First-principles data

compound & symmetry & system & theory & calculated band gap [eV] \\
\hline
Li2NbSbO6 & R-3 & in the Li2NbBiO6 lattice & r²SCAN+D3(BJ)-ATM & 3.03 \\